Computed values

ordered Cd0.2Zn0.8O (No. 82), (1 0 0) surface plane, d_slab = 3.7 Å / PBEsol / CBM depth below vacuum: 5.0 eV
HgZn2Se3 (No. 9) / r2SCAN+rVV10 / hole effective mass at 13° from the normal to the ab plane: 0.51 m0 / effective hole mass along a direction 13° from the a axis: 0.73 m0 / effective mass of holes in the b direction: 0.97 m0
Y2Ru4IrB4 (No. 69) / r²SCAN / electronic DOS at the Fermi energy: 0.53 per eV per atom
Lu3CuO6 (No. 2) / HSE06 / wavenumber of the lowest-lying optical phonon at the Brillouin zone centre (negative if imaginary): 88.28 cm-1